{"formula": "IrNi7Co4", "sg": "P-1", "xc": "DFT (r2SCAN)", "mean Bader charge on cobalt atoms [e]": 0.19, "mean Bader charge on nickel atoms [e]": -0.02, "mean Bader charge on iridium atoms [e]": -0.62}
{"formula": "CaSr3Se4", "sg": "P4/mmm", "case": "hole transport", "xc": "r²SCAN + SOC", "max. power factor/τ (T = 300 K) [×10¹⁰ W/(m K² s)]": 6.1, "max. power factor/τ (T = 600 K) [×10¹⁰ W/(m K² s)]": 15, "max. power factor/τ (T = 900 K) [×10¹⁰ W/(m K² s)]": 28}
{"formula": "NbO2", "sg": "C2", "xc": "DFT (r2SCAN)", "width of the hyperbolic region [eV]": 0.39, "average interband contribution to Im(ε) in the 800–2500 nm range": 6.2}
{"formula": "CsNiIrF6", "sg": "Imma", "xc": "r²SCAN+U", "conduction-band effective mass along b [m₀]": 0.97}
{"formula": "Bi3TeO9B", "sg": "P63", "case": "substitutional Si on the B site", "xc": "r²SCAN with HSE06 band edges", "E_ZPL (hole capture, initial charge -1) [eV]": 2.68, "reorganization energy for hole capture by the q = -1 defect [eV]": 1.26, "average vibrational quantum for hole capture by a center of charge -1 [meV]": 78, "HR factor S, lower limit (h⁺ capture, charge state -1)": 16.1, "ΔEb (classical, nonradiative hole capture, q = -1) [eV]": 0.40, "free-to-bound emission peak (radiative hole capture, initial q = -1) [eV]": 1.42}
{"formula": "VLaOTe2", "sg": "C2/m", "xc": "r²SCAN + SOC", "spin magnetization [T]": 0.22}
{"formula": "InLiGeSe4", "sg": "I-4", "xc": "WC", "average electron effective mass [m₀]": 0.14}
{"formula": "PuNa2CsF6", "sg": "R3", "xc": "r²SCAN shifted to the HSE06 gap", "long-wavelength refractive index": 1.47, "high-frequency dielectric constant": 2.15, "real part of the complex refractive index at 589 nm": 1.48, "birefringence in the long-wavelength limit": 0.010, "refractive-index anisotropy at 589 nm": 0.011, "reciprocal dispersive power": 74}